Computed values

tin telluride (100) (Fm-3m)/aluminum nitride (10-10) (P63mc) stack by r2SCAN+rVV10 → work of separation (WoS) 1.02 J/m², shortest interatomic distance across the interface 2.24 Å, interface dipole potential step ΔV 0.02 eV
SnBa2S5 [#14] by r2SCAN+rVV10 → B/G ratio 1.82, compressional wave velocity 3.88 km/s, S-wave velocity VS 2.19 km/s, mean sound velocity vm 2.43 km/s, Debye temperature TD 242 K, minimal lattice thermal conductivity (k_min) 0.51 W m⁻¹ K⁻¹
AlZr6C4 [#63] by r2SCAN → number of 4d electrons per zirconium atom in filled states 2.8, number of 3p electrons per aluminum atom in filled states 2.4, Al 3p-band center vs. EF (occupied states) -1.78 eV, number of 2p electrons per carbon atom in filled states 3.3, C 2p-band center vs. EF (occupied states) -2.78 eV
film of silica (10-10) (P3221) on ruthenium diarsenide (010) (Pnnm) by r2SCAN+rVV10 with HSE06 band edges → hole barrier from SiO2 into RuAs2 -3.04 eV, electron barrier from RuAs2 into SiO2 3.83 eV
ternary skutterudite Ge3Ir2Se3 [#148], temperature: 300 by self-consistent phonons (a learned potential corrected by r2SCAN+rVV10, on DFT's structure as the potential relaxed it when warm) → minimum static SCPH frequency in the supercell at 300 K with a machine-learned potential corrected to r2SCAN 50 cm-1, static frequency of the softest cell-doubling mode at 300 K (SCPH, r2SCAN-corrected potential) 50 cm-1, static frequency of the lowest Γ-point optical phonon at 300 K from SCPH with an r2SCAN-corrected potential 72 cm-1, anharmonicity measure σ at 300 K from SCPH with an r2SCAN+rVV10-corrected potential 0.16, SCPH volume V at T = 300 K with an interatomic potential corrected to the r2SCAN level 19.88 Å3/atom, vibrational free energy at 300 K from SCPH with an r2SCAN-corrected potential -12.4 meV per atom
V2Sc2C3 [#12] by r2SCAN → N_3d(EF) of Sc in states/(eV·Sc atom) 0.53, N_3d(EF) of V in states/(eV·V atom) 1.02, N_2p(EF) of C in states/(eV·C atom) 0.10
Cr2MnK2Se6 [#12], (001)-oriented surface by r2SCAN → valence band maximum below the vacuum level 1.36 eV
Cu4RbP2 [#166] by r2SCAN → average partial charge on rubidium by Bader partitioning 0.75 e, average partial charge on copper by Bader partitioning 0.21 e, average partial charge on phosphorus by Bader partitioning -0.80 e
Sn7Pd5 [#107], neutral missing Pd atom (VPd) (10-fold site), 36-atom cell, Sn-rich by HSE06 (remark: doubtful: it includes the strain energy of another functional's geometry) → formation energy E_f 0.38 eV
HgIn2S4 [Fd-3m] by r2SCAN → energy separation between the two highest valence bands 0.00 eV
ZnBa2Si2O7 [#15], on the r2SCAN+D4 structure by r2SCAN (remark: of the electrons alone, at long wavelengths) → real part of the refractive index 1.73, double refraction 0.0236
wolframite-type scandium niobate by HSE06+BSE → binding energy of the first direct exciton 0.832 eV, photon energy of the first optically allowed exciton resonance 4.463 eV, n at 589 nm including e–h interaction 2.300
CsH2PO3S [#8] by MACE-MPA-0 (machine-learned potential) → heat of formation -1.66 eV per atom
sigma-Ta2Al [P42/mnm], neutral Al vacancy, site 2a at 0 0 0, Al-rich by r2SCAN → formation energy E_f 3.54 eV
YGaSi [Imma] by r2SCAN → maximum ρλ over the transport axes 38.3 ×10⁻¹⁶ Ω m²
CoNiSb4 [P2/m] by r2SCAN → imaginary part of the dielectric constant due to interband transitions at 3 eV 25, imaginary part of the dielectric constant due to interband transitions at 5 eV 8.0
CrEuTeO6 [#163], at 600 K by r2SCAN → 100 × F_cubic/F_harmonic at classical thermal displacements 20, percentage of the inverse lifetime of heat-carrying phonons due to four-phonon collisions 7, coherences' conductivity κC as a percentage of total lattice thermal conductivity 8
SrPt2 [Fd-3m], neutral Sr vacancy, Sr-rich by r2SCAN → ΔEf without atomic relaxation 2.73 eV, ΔM_net 0.0 μ_B
GaNbHfC [#164] by r2SCAN → heat of formation -0.72 eV per atom
NbMgSc2 [#65] by r2SCAN → Drude plasma energy ħΩ_p 3.80 eV, root-mean-square Fermi velocity 3.55 ×10⁵ m/s, product of resistivity and mean free path 13.1 ×10⁻¹⁶ Ω m², lowest Drude plasma frequency 3.24 eV, maximum plasma frequency 4.08 eV, ρλ along the most favorable axis 11.5 ×10⁻¹⁶ Ω m²
FeDy6Sb2 [#189] by r2SCAN+rVV10 → ρ_calc 8.87 g/cm3
LuSiO2N [C2/c], (10-1) surface by r2SCAN → surface energy γ 1.19 J/m²
AgNiMg2 [#123] by r2SCAN → average volume of magnesium atoms by Bader partitioning 5.8 Å^3, average volume of nickel atoms by Bader partitioning 25.0 Å^3, average volume of silver atoms by Bader partitioning 26.9 Å^3
B2 CoFe by r2SCAN → heat of formation -0.22 eV per atom